{"formula": "Cu1 Lu1 S1 Se2 Sr1", "sg": "Cmcm", "xc": "r2SCAN", "hole effective mass along a [mₑ]": 0.41, "hole effective mass along [010] [mₑ]": 1.3, "hole effective mass along the c axis [mₑ]": 1.5}
{"formula": "beryllium silver vanadium oxide (BeAgVO4)", "sg": "I-4", "xc": "r²SCAN-L", "volume per atom [Å³ per atom]": 13.0}
{"formula": "silver niobium telluride (Ag3NbTe4)", "sg": "P-43m", "xc": "r²SCAN and r²SCAN+rVV10", "remark": "signs depend on the cell's orientation", "EO coefficient r41 [pm/V]": 0.43}
{"formula": "As1 F4 K1 O1", "sg": "P21/c", "xc": "r2SCAN", "largest phonon frequency in the Brillouin zone [cm-1]": 764, "average phonon frequency ⟨ω⟩ [cm-1]": 333, "Debye temperature from the first moment of the phonon density of states [K]": 639, "width of the widest forbidden frequency range between phonon bands [cm-1]": 52, "zero-point energy [meV/atom]": 61.9, "c_V(298 K) [J/(g K)]": 0.660}
{"formula": "Zr-Au-Al compound ZrAu3Al2", "sg": "P63/mmc", "xc": "r2SCAN", "elastic stiffness C11 [GPa]": 223, "elastic stiffness C12 [GPa]": 140, "elastic stiffness C13 [GPa]": 99.1, "elastic stiffness C33 [GPa]": 178, "elastic stiffness C44 [GPa]": 36.9}
{"formula": "Ti-Ni compound TiNi2", "sg": "Cmcm", "xc": "HSE06", "remark": "doubtful: the average over energy may be far from the value at the Fermi level itself, and can even change the other way", "D(E) averaged from about 0.2 eV below to about 0.2 eV above E_F [states/eV per atom]": 0.509}
{"formula": "strontium copper zirconium selenide (Sr2Cu2ZrSe5)", "sg": "C2/m", "case": "at T = 300 K", "xc": "r2SCAN", "a-axis phonon thermal conductivity κ_ph [W/(m K)]": 0.85, "lattice contribution to the b-axis thermal conductivity [W/(m K)]": 1.8, "LTC along the c-axis [W/(m K)]": 0.68}
{"formula": "C2 N4 O1 Y2", "sg": "C2/c", "xc": "r2SCAN", "elastic stiffness C46 [GPa]": 7.2}
{"formula": "Hf-Pt-Cu compound HfPt2Cu", "sg": "I4/mmm", "xc": "r2SCAN", "mean atoms-in-molecules (AIM) basin volume for Hf [Å3]": 11.7, "mean atoms-in-molecules (AIM) basin volume for Pt [Å3]": 19.1, "mean atoms-in-molecules (AIM) basin volume for Cu [Å3]": 11.8}
{"formula": "Cd(OH)Cl", "sg": "P-3m1", "xc": "r²SCAN, of the electrons alone, at long wavelengths", "birefringence δ": 0.147, "refractive index": 1.818}
{"formula": "La-Y-Ru-Cu compound LaYRuCu", "sg": "F-43m", "case": "(110) surface plane, thickness t = 12.2 Å", "xc": "vdW-DF3-opt1", "calculated energy band gap [eV]": 0.00}
{"formula": "Mg1 O6 Sr2 Te1", "sg": "C2/m", "case": "strontium-on-magnesium antisite (SrMg), in the growth environment that most promotes this defect", "xc": "r²SCAN with HSE06 band edges", "formation energy E_f of the defect with charge 0 for a Fermi level at the top of the valence band [eV]": 2.14, "formation energy E_f of the defect with charge -2 for a Fermi level at the top of the valence band [eV]": 11.53}
{"formula": "zirconium boride (Zr5B6)", "sg": "Cmmm", "xc": "r2SCAN", "energy above the convex hull [meV/atom]": 49, "cohesive energy E_c [eV/atom]": 6.78, "volumetric mass density [g/cm³]": 6.22}
{"formula": "Ba-Au-Bi compound BaAuBi3", "sg": "Pmn21", "xc": "r²SCAN+rVV10", "reflectance dip wavelength [nm]": 480, "reflectance R(λ_dip) [%]": 49}
{"formula": "Na2O(111)/MgSe(100) heterointerface", "xc": "r²SCAN+rVV10 with HSE06 band edges", "valence-band offset (film minus the substrate) [eV]": 1.40, "conduction-band offset (film minus the substrate) [eV]": 2.45}
{"formula": "Ge4 S3 Se1", "sg": "P-1", "case": "selenium-on-germanium antisite (SeGe), Wyckoff position 2i (0.24, 0.86, 0.37)", "xc": "DD-RSH-CAM", "transition level (0/2-) above E_v [eV]": 0.85, "transition level (0/2-) below E_c [eV]": 0.77}
{"formula": "NiSnO3", "sg": "R-3", "xc": "r²SCAN+U", "average electron effective mass [mₑ]": 0.29}
{"formula": "Ge1 K1 Lu1 Se3", "sg": "P21/m", "xc": "r²SCAN + SOC", "valence-band spin-splitting energy [meV]": 0.00, "valence-band spin-splitting coefficient α [eV Å]": 0.00, "magnitude of the conduction-band spin splitting [meV]": 0.00, "conduction-band spin-splitting coefficient α [eV Å]": 0.00}
{"formula": "barium zinc tin fluoride (BaZnSn2F8)", "sg": "P-1", "xc": "r²SCAN+rVV10", "n(Ba 5p) per atom summed over filled states": 5.9, "centre of gravity of the occupied Ba 5p states with respect to the top of the valence band [eV]": -11.15, "n(Zn 3d) per atom summed over filled states": 9.9, "centre of gravity of the occupied Zn 3d states with respect to the top of the valence band [eV]": -4.83, "n(Sn 5s) per atom summed over filled states": 1.7, "centre of gravity of the occupied Sn 5s states with respect to the top of the valence band [eV]": -3.44}
{"formula": "IrOF4", "sg": "I4/m", "xc": "r2SCAN", "formation energy from the elements [eV/atom]": -1.41}
{"formula": "La3Au", "sg": "Pnma", "xc": "r2SCAN", "mean atoms-in-molecules (AIM) charge on La [e]": 0.68, "mean atoms-in-molecules (AIM) charge on Au [e]": -2.05}
{"formula": "Cr-Co-Ir-Al compound CrCoIrAl", "sg": "F-43m", "xc": "r2SCAN", "imaginary part of the interband dielectric function at 3 eV": 28, "imaginary part of the interband dielectric function at 5 eV": 9.2}
{"formula": "Ca-Rh-Cu compound Ca6RhCu2", "sg": "P21/c", "xc": "r2SCAN", "mean atoms-in-molecules (AIM) basin volume for Ca [Å3]": 20.6, "mean atoms-in-molecules (AIM) basin volume for Rh [Å3]": 45.8, "mean atoms-in-molecules (AIM) basin volume for Cu [Å3]": 48.7}
{"formula": "MgNiGe2O6", "sg": "C2/c", "xc": "r²SCAN+U", "electron effective mass for density of states calculations [mₑ]": 0.36, "conduction-band effective DOS at 300 K [cm⁻³]": 5.5e+18, "ΔE to next CB (same spin) [eV]": 1.38, "hole effective mass [mₑ]": 6.7, "m_dh* [mₑ]": 7.2, "effective density of states at the valence band edge at 300 K [cm⁻³]": 4.8e+20}